First-principles data

* Mg5STe4 (R3m): PBEsol (remark: doubtful: two programs disagree under PBEsol) unit cell volume (hexagonal axes) 929.9 Å³, number of atoms in the cell 30, volume per atom 31.00 Å³
* TaMoN (R3m): PBEsol unit cell volume (hexagonal axes, 9 atoms) 112.2 Å³